Simulation summary

Y3Se3S in I4132, no. 214, compare: mixture / PBEsol / volume calculated with the PBEsol functional: 25.05 A^3/atom / PBEsol formation energy: -1.966 eV per atom